DFT results

compound & space group & functional & specific heat (300 K) [J g⁻¹ K⁻¹] \\
\hline
BaAgAs & P63/mmc & r2SCAN+rVV10 & 0.233 \\
Al₂Ge₂O₇ & #15 & r²SCAN & 0.593 \\
cobaltous chromate (CoCrO₄) & #63 & r2SCAN+U & 0.627 \\
scheelite zirconium orthogermanate & - & r²SCAN & 0.474 \\